Computed values

## ZrNbSi<sub>4</sub>C<sub>6</sub> (space group Pmm2)
MACE-MPA-0 (machine-learned potential) results
unit cell volume (Z = 1): 143.5 Å³

## TiB (space group Cmcm)
PET-OMAD-S (machine-learned potential) results
unit cell volume: 83.17 Å³
number of atoms in the cell: 8
volume per atom: 10.40 Å³

## ordered MgS<sub>0.6</sub>Se<sub>0.4</sub> (space group Cm)
PET-OMat-S (machine-learned potential) results
conventional cell volume (20 atoms): 491.4 Å³
volume per atom: 24.57 Å³

## hexagonal YAlO3 (space group P63/mmc)
DFT-PBE results
volume of the unit cell (Z = 2): 120.3 Å³
volume per atom: 12.03 Å³